With r2SCAN, we obtain for Ta2Ti3NbW8Cr2 [Pm] a unit cell volume of 251.8 Å³, a number of formula units Z of 1 and a volume per atom of 15.74 Å³.
With r2SCAN, we obtain for Sr2Rh3Ge5 [Ibam] a unit cell volume of 756.4 Å³ and a number of formula units Z of 4.
With r2SCAN, we obtain for hexagonal InZnLa [P63mc, hexagonal] a unit cell volume (Z = 2) of 154.8 Å³ and a volume per atom of 25.80 Å³.
With PBEsol, we obtain for lonsdaleite (C) a unit cell volume of 22.52 Å³ and a number of atoms in the cell of 4.
With r2SCAN+rVV10, we obtain for Sn3SeS2 [Pnma] a unit cell volume (24 atoms) of 611.8 Å³.
Calculations on KBiS2 [R-3m] with MACE-MPA-0 (machine-learned potential) yield a unit cell volume (hexagonal axes) of 335.4 Å³ and a number of atoms in the cell of 12.
With PBEsol, we obtain for Ta2W3V4 [P-3m1] a unit cell volume of 133.5 Å³ and a number of formula units Z of 1.
Calculations on trigonal Ga2LaCaSi2 [P-3m1, trigonal] with HSE06 yield a unit cell volume of 132.9 Å³ and a number of atoms in the cell of 6.